When cubic BAs (F-43m) (carriers: electrons) is calculated with PBEsol, with HSE06's band energies, the conduction-band valley factor is 8.0.